Crystal & Symmetry & experiment & Method & Result \\
\hline
chromium(II) selenide & Cmcm & CrSe (phase not stated): ordered moment = 2.9 μB (for Cr, in the basal plane, only the component perpendicular to c; non-collinear umbrella structure, total moment is larger, neutron diffraction) & PBEsol & N(E) within ~0.4 eV of E_F 0.691 states/eV per atom; spin polarization P close to the Fermi level 34.18 %; maximum site-projected spin moment 3.077 Bohr magnetons \\
VWCrRh9 & R3m & - & r2SCAN & V 3d orbital occupancy per atom 3.7; DOS-weighted average of E − E_F over occupied V 3d states -2.35 eV; W 5d orbital occupancy per atom 4.7; DOS-weighted average of E − E_F over occupied W 5d states -3.52 eV; Cr 3d orbital occupancy per atom 4.9; DOS-weighted average of E − E_F over occupied Cr 3d states -2.22 eV \\